Calculated properties

DFT-PBEsol gives TaMoC2 (P-6m2) a unit-cell volume (4 atoms) of 42.81 Å³ and a volume per atom of 10.70 Å³.

EAM (force field) predicts that Fe2Pt8Co5Ni (I-42m) has a volume of the conventional unit cell of 410.6 Å³, a number of formula units Z of 2 and a volume per atom of 12.83 Å³.

rVV10 predicts that WSTe (Cm) has a cell volume (24 atoms) of 544.9 Å³ and a volume per atom of 22.70 Å³.

r2SCAN+rVV10 gives Na2InTi(PO4)3 (Cc) a volume of the unit cell of 959.9 Å³ and a number of formula units Z of 4.